First-principles data

harmonic phonons (r2SCAN+U, with PBE+U's Born charges) run on K2LiVF6 (Fm-3m) finished: ω_upper/ω_lower of the lowest-lying phonon gap (r2SCAN+U, 1 if none) = 1.07, zero-point energy (r2SCAN+U) = 46.3 meV atom⁻¹, r2SCAN+U vibrational entropy S_vib at 298 K = 259 J/(mol K), vibrational heat capacity Cv at 298 K from r2SCAN+U harmonic phonons = 217 J/(mol K)
harmonic phonons (r2SCAN+U, with PBE+U's Born charges) run on spinel magnesium manganite (MgMn2O4) (I41/amd, tetragonal), element: Mn finished: ω_upper/ω_lower of the lowest-lying phonon gap (r2SCAN+U, 1 if none) = 1, zero-point energy (r2SCAN+U) = 71.5 meV atom⁻¹, r2SCAN+U vibrational entropy S_vib at 298 K = 113.4 J/(mol K), vibrational heat capacity Cv at 298 K from r2SCAN+U harmonic phonons = 129.5 J/(mol K), mean manganese vibration frequency ⟨ω⟩ at the r²SCAN+U level = 280 cm^-1, RMS displacement of Mn along one axis at 298 K (r2SCAN+U) = 0.067 Å
r2SCAN+U, harmonic run on Sr2MnFeO6 (Fm-3m, cubic) finished: ω_upper/ω_lower of the lowest-lying phonon gap (r2SCAN+U, 1 if none) = 1.11, zero-point energy (r2SCAN+U) = 53.5 meV atom⁻¹, r2SCAN+U vibrational entropy S_vib at 298 K = 221 J/(mol K), octahedral rotation mode frequency from r2SCAN+U (negative values denote imaginary modes) = 95 cm^-1
harmonic phonons (r2SCAN+U, with PBEsol+U's Born charges) run on Li3CoF5 (P3, trigonal) finished: ω_upper/ω_lower of the lowest-lying phonon gap (r2SCAN+U, 1 if none) = 1, zero-point energy (r2SCAN+U) = 56.3 meV atom⁻¹, r2SCAN+U vibrational entropy S_vib at 298 K = 181.8 J/(mol K), vibrational heat capacity Cv at 298 K from r2SCAN+U harmonic phonons = 185.4 J/(mol K)
harmonic phonons (r2SCAN+U, with PBE+U's Born charges) run on SrMnO3 (Pm-3m) finished: ω_upper/ω_lower of the lowest-lying phonon gap (r2SCAN+U, 1 if none) = 1.18, zero-point energy (r2SCAN+U) = 60.8 meV atom⁻¹, r2SCAN+U vibrational entropy S_vib at 298 K = 100.5 J/(mol K), vibrational heat capacity Cv at 298 K from r2SCAN+U harmonic phonons = 99.5 J/(mol K), octahedral rotation mode frequency from r2SCAN+U (negative values denote imaginary modes) = 31 cm^-1
harmonic phonons (r2SCAN+U, with PBE+U's Born charges) run on MoO (P42/mmc) finished: ω_upper/ω_lower of the lowest-lying phonon gap (r2SCAN+U, 1 if none) = 1.4, zero-point energy (r2SCAN+U) = 56.5 meV atom⁻¹, r2SCAN+U vibrational entropy S_vib at 298 K = 48.6 J/(mol K), vibrational heat capacity Cv at 298 K from r2SCAN+U harmonic phonons = 40.4 J/(mol K)